At the GGA-PBEsol level, Ta3VW2C3 (space group P3m1) shows a formation energy per atom of -0.43 eV/atom.

At the r2SCAN+U level, a randomly mixed alloy of Y0.875Ca0.125VO3 (space group Pnma, #62) shows a formation energy per atom of -3.24 eV/atom.